Calculated properties

CuFeZrSc (No. 216)
functional: r2SCAN meta-GGA
energy above the convex hull: 143 meV atom⁻¹
atomization energy per atom: 4.64 eV atom⁻¹
N(EF): 0.88 per eV per atom
band-structure Sommerfeld coefficient γ_band: 8.28 mJ/(mol K²)
theoretical density: 6.39 g/cm³

Ti5Ru4In (P4/mmm)
functional: r2SCAN meta-GGA
energy above the convex hull: 43 meV atom⁻¹
atomization energy per atom: 5.78 eV atom⁻¹
N(EF): 0.26 per eV per atom
band-structure Sommerfeld coefficient γ_band: 6.1 mJ/(mol K²)
theoretical density: 8.23 g/cm³

Sc2Cs2Sb2S (No. 139)
functional: r2SCAN+rVV10
energy above the convex hull: 0.0 meV atom⁻¹
atomization energy per atom: 3.92 eV atom⁻¹
N(EF): 0.27 per eV per atom
band-structure Sommerfeld coefficient γ_band: 4.48 mJ/(mol K²)
theoretical density: 4.48 g/cm³
formation energy with SOC: -1.261 eV atom⁻¹

ZnNi3Sc3 (No. 63)
functional: r2SCAN meta-GGA
energy above the convex hull: 23 meV atom⁻¹
atomization energy per atom: 4.39 eV atom⁻¹
N(EF): 0.56 per eV per atom
band-structure Sommerfeld coefficient γ_band: 9.31 mJ/(mol K²)
theoretical density: 5.60 g/cm³

Zr2Mg3Sc (No. 12)
functional: r2SCAN meta-GGA
energy above the convex hull: 59 meV atom⁻¹
atomization energy per atom: 3.41 eV atom⁻¹
N(EF): 0.90 per eV per atom
band-structure Sommerfeld coefficient γ_band: 12.72 mJ/(mol K²)
theoretical density: 3.62 g/cm³

IrRuY4 (No. 14)
functional: r2SCAN meta-GGA
energy above the convex hull: 60 meV atom⁻¹
atomization energy per atom: 5.47 eV atom⁻¹
N(EF): 0.47 per eV per atom
band-structure Sommerfeld coefficient γ_band: 6.72 mJ/(mol K²)
theoretical density: 6.82 g/cm³
formation energy with SOC: -0.476 eV atom⁻¹

Y4RhAu3 (P4/mmm)
functional: r2SCAN meta-GGA
energy above the convex hull: 39 meV atom⁻¹
atomization energy per atom: 4.92 eV atom⁻¹
N(EF): 0.56 per eV per atom
band-structure Sommerfeld coefficient γ_band: 10.48 mJ/(mol K²)
theoretical density: 9.79 g/cm³
formation energy with SOC: -0.918 eV atom⁻¹

Ga2InY5 (No. 140)
functional: r2SCAN meta-GGA
energy above the convex hull: 0.0 meV atom⁻¹
atomization energy per atom: 4.20 eV atom⁻¹
N(EF): 0.59 per eV per atom
band-structure Sommerfeld coefficient γ_band: 11.20 mJ/(mol K²)
theoretical density: 5.37 g/cm³

AgP2Se6 (No. 15)
functional: r2SCAN+rVV10
energy above the convex hull: 77 meV atom⁻¹
atomization energy per atom: 2.95 eV atom⁻¹
N(EF): 0.39 per eV per atom
band-structure Sommerfeld coefficient γ_band: 8.19 mJ/(mol K²)
theoretical density: 4.68 g/cm³

FeAgGdBaO5 (No. 99)
functional: r2SCAN+U
energy above the convex hull: 80 meV atom⁻¹
N(EF): 0.06 per eV per atom
band-structure Sommerfeld coefficient γ_band: 1.26 mJ/(mol K²)
theoretical density: 7.09 g/cm³

In7Pd5Ca (No. 44)
functional: r2SCAN meta-GGA
energy above the convex hull: 66 meV atom⁻¹
atomization energy per atom: 3.58 eV atom⁻¹
N(EF): 0.40 per eV per atom
band-structure Sommerfeld coefficient γ_band: 12.3 mJ/(mol K²)
theoretical density: 8.84 g/cm³

PdNb4Ta5 (No. 123)
functional: r2SCAN meta-GGA
energy above the convex hull: 47 meV atom⁻¹
atomization energy per atom: 7.01 eV atom⁻¹
N(EF): 1.03 per eV per atom
band-structure Sommerfeld coefficient γ_band: 24.2 mJ/(mol K²)
theoretical density: 12.97 g/cm³
formation energy with SOC: -0.054 eV atom⁻¹

Rh6Sr2As5 (No. 139)
functional: r2SCAN meta-GGA
energy above the convex hull: 1 meV atom⁻¹
atomization energy per atom: 4.70 eV atom⁻¹
N(EF): 0.44 per eV per atom
band-structure Sommerfeld coefficient γ_band: 13.7 mJ/(mol K²)
theoretical density: 7.89 g/cm³

Ni2Y8S (No. 12)
functional: r2SCAN meta-GGA
energy above the convex hull: 38 meV atom⁻¹
atomization energy per atom: 4.64 eV atom⁻¹
N(EF): 0.73 per eV per atom
band-structure Sommerfeld coefficient γ_band: 18.8 mJ/(mol K²)
theoretical density: 4.81 g/cm³

FeZr6N4 (Cmcm)
functional: r2SCAN meta-GGA
energy above the convex hull: 26 meV atom⁻¹
atomization energy per atom: 6.72 eV atom⁻¹
N(EF): 0.38 per eV per atom
band-structure Sommerfeld coefficient γ_band: 9.8 mJ/(mol K²)
theoretical density: 7.13 g/cm³

SnZr2ScC (No. 123)
functional: r2SCAN meta-GGA
energy above the convex hull: 116 meV atom⁻¹
atomization energy per atom: 5.97 eV atom⁻¹
N(EF): 0.62 per eV per atom
band-structure Sommerfeld coefficient γ_band: 7.25 mJ/(mol K²)
theoretical density: 6.34 g/cm³
formation energy with SOC: -0.711 eV atom⁻¹

AlAu6Sr2 (No. 225)
functional: r2SCAN meta-GGA
energy above the convex hull: 20 meV atom⁻¹
atomization energy per atom: 3.72 eV atom⁻¹
N(EF): 0.29 per eV per atom
band-structure Sommerfeld coefficient γ_band: 6.12 mJ/(mol K²)
theoretical density: 11.48 g/cm³
formation energy with SOC: -0.627 eV atom⁻¹

Y2Co3Ru (R-3m)
functional: r2SCAN meta-GGA
energy above the convex hull: 22 meV atom⁻¹
atomization energy per atom: 4.96 eV atom⁻¹
N(EF): 0.51 per eV per atom
band-structure Sommerfeld coefficient γ_band: 7.26 mJ/(mol K²)
theoretical density: 7.76 g/cm³

Ir3ZnSr4O12 (No. 2)
functional: r2SCAN meta-GGA
energy above the convex hull: 25 meV atom⁻¹
atomization energy per atom: 5.11 eV atom⁻¹
N(EF): 0.15 per eV per atom
band-structure Sommerfeld coefficient γ_band: 7.0 mJ/(mol K²)
theoretical density: 7.99 g/cm³
formation energy with SOC: -1.920 eV atom⁻¹

Mg2Pd9Zn (P4/mmm)
functional: r2SCAN meta-GGA
energy above the convex hull: 27 meV atom⁻¹
atomization energy per atom: 3.90 eV atom⁻¹
N(EF): 0.94 per eV per atom
band-structure Sommerfeld coefficient γ_band: 26.6 mJ/(mol K²)
theoretical density: 9.91 g/cm³

La6As3SeS2 (No. 12)
functional: r2SCAN+rVV10
energy above the convex hull: 5 meV atom⁻¹
atomization energy per atom: 5.77 eV atom⁻¹
N(EF): 0.38 per eV per atom
band-structure Sommerfeld coefficient γ_band: 10.8 mJ/(mol K²)
theoretical density: 5.97 g/cm³

ZnIrRhCa2 (No. 44)
functional: r2SCAN meta-GGA
energy above the convex hull: 24 meV atom⁻¹
atomization energy per atom: 4.12 eV atom⁻¹
N(EF): 0.47 per eV per atom
band-structure Sommerfeld coefficient γ_band: 5.55 mJ/(mol K²)
theoretical density: 7.21 g/cm³
formation energy with SOC: -0.473 eV atom⁻¹

ordered Hg0.75Cd0.25H (No. 71)
functional: r2SCAN+rVV10
energy above the convex hull: 145 meV atom⁻¹
atomization energy per atom: 1.47 eV atom⁻¹
N(EF): 0.17 per eV per atom
band-structure Sommerfeld coefficient γ_band: 0.82 mJ/(mol K²)
theoretical density: 6.89 g/cm³
formation energy with SOC: 0.153 eV atom⁻¹

La8In2Al (C2/m)
functional: r2SCAN meta-GGA
energy above the convex hull: 44 meV atom⁻¹
atomization energy per atom: 3.95 eV atom⁻¹
N(EF): 0.95 per eV per atom
band-structure Sommerfeld coefficient γ_band: 24.6 mJ/(mol K²)
theoretical density: 6.23 g/cm³